Computed values

| Crystal | Space group | Method | Total spin moment [μB per formula unit] |
|---|---|---|---|
| WO3 | Fd-3m | r2SCAN | 0.00 |
| Na₆Ga₃Al₃Te₄O₂₄ | I4̄3d | r2SCAN | 0.00 |